Computed values

compound, space group, theory, plasma frequency [eV], rms Fermi velocity [×10⁵ m/s], resistivity times mean free path [×10⁻¹⁶ Ω m²], lowest plasma frequency [eV], highest plasma frequency [eV], resistivity times mean free path along best axis [×10⁻¹⁶ Ω m²]
HfMnW, "Imma, orthorhombic", DFT-r2SCAN, 3.00, 3.61, 20.3, 1.70, 3.49, 15.0